## CaBi2HfO6 [R3], Cr on Hf's site
hybrid DFT (HSE06) results
remark: further charges may be stable
(-1/-4) charge transition level above the VBM: 3.53 eV
(-1/-4) charge transition level below the CBM: 0.75 eV

## alpha-GeTe [R3m], F on Te's site
r2SCAN+rVV10 with HSE06 band edges results
(+1/-1) charge transition level above the VBM: 0.56 eV
(+1/-1) charge transition level below the CBM: 0.16 eV

## aragonite CaCO3 [#62], hydrogen in an interstitial position
r2SCAN with HSE06 band edges results
(+1/-1) charge transition level above the VBM: 3.63 eV
(+1/-1) charge transition level below the CBM: 2.58 eV

## Be2SnSiAs4 [I-4], interstitial H
r2SCAN with HSE06 band edges results
(+1/-1) charge transition level above the VBM: 0.73 eV
(+1/-1) charge transition level below the CBM: 0.58 eV

## ordered Hf0.5Zr0.5O2 [#7], yttrium incorporated on the zirconium sublattice adjacent to aluminum incorporated on the hafnium sublattice, an ordered alloy
PBE0 results
remark: the host may rearrange around Al_Hf–Y_Zr(0)
(0/-2) charge transition level above the VBM: 1.87 eV

## wurtzite AlN, yttrium incorporated on the aluminum sublattice adjacent to boron incorporated on the aluminum sublattice
PBE0 results
(+1/0) charge transition level above the VBM: 1.26 eV
(0/-1) charge transition level above the VBM: 5.88 eV

## SiO2 [#9], fluorine incorporated on the oxygen sublattice, site 4a at 0.44 0.44 0.02
DD-RSH-CAM results
(+1/0) charge transition level above the VBM: 7.53 eV
(+1/0) charge transition level below the CBM: 3.52 eV
(0/-1) charge transition level above the VBM: 7.79 eV
(0/-1) charge transition level below the CBM: 3.26 eV

## Pr5Si2O17Se3F [#2], praseodymium-site vacancy, site 2i at 0.35 0.47 0.26
hybrid DFT (HSE06) results
remark: 4f levels left out
(-1/-3) charge transition level above the VBM: 1.97 eV
(-1/-3) charge transition level below the CBM: 3.61 eV

## A-La2O3, hydrogen in an interstitial position adjacent to silicon incorporated on the lanthanum sublattice
PBE0 results
(+2/0) charge transition level above the VBM: 3.93 eV
(0/-2) charge transition level above the VBM: 5.12 eV

## two-layer pseudowollastonite (CaSiO3) [C2/c], P on Si's site, site 4e at 0 0.84 0.25
r2SCAN with HSE06 band edges results
(+1/-1) charge transition level above the VBM: 4.78 eV
(+1/-1) charge transition level below the CBM: 1.76 eV

## alpha-Al2O3, oxygen-site vacancy adjacent to hafnium incorporated on the aluminum sublattice
hybrid DFT (HSE06) results
(+3/+2) charge transition level above the VBM: 2.57 eV
(+3/+2) charge transition level below the CBM: 5.54 eV
(+2/+1) charge transition level above the VBM: 3.32 eV
(+2/+1) charge transition level below the CBM: 4.79 eV
(+1/0) charge transition level above the VBM: 5.46 eV
(+1/0) charge transition level below the CBM: 2.65 eV

## hexagonal GaN, sodium incorporated on the gallium sublattice
r2SCAN with HSE06 band edges results
remark: further charges may be stable
(-1/-2) charge transition level above the VBM: 1.48 eV
(-1/-2) charge transition level below the CBM: 1.71 eV